Simulation summary

DFT (PBE) gives TiPt3Si4 in Pm a unit cell volume (8 atoms) of 124.1 Å³. HISS predicts that Sn2Cd3SSe4 in R3m has a volume of the unit cell (hexagonal axes) of 719.1 Å³ and a number of atoms in the cell of 30.